Calculated properties

When Fe1 Ta3 (Pm-3n, no. 223) is calculated with AM05, the volume is 15.8 Å³/atom.

When Cd4 Pb2 S1 Se5 (P3m1, no. 156) is calculated with WC (remark: doubtful: it includes the strain energy of another functional's geometry), the formation energy is -0.46 eV/atom.